Formula, Space group, Case, Method, Remark, Result
N2TeZr2, Immm, -, DFT-PBEsol, -, E − E(P63/mmc) 70.35 meV/atom
K2ZnI4, P21, -, r2SCAN+rVV10, -, volume per atom 39.8 A^3/atom
NaPrTe2, Fd-3m, "missing Pr atom (VPr), in the growth that favours it most", r2SCAN+rVV10 with HSE06 band edges, further charges may be stable, defect formation energy at the valence band maximum (q = -3) 4.70 eV
ordered Na2AgAs0.5P0.5, Amm2, -, r2SCAN shifted to the HSE06 gap, -, refractive index along the a axis at 589 nm 3.19; refractive index along the b axis at 589 nm 3.05; n_c(589 nm) 4.15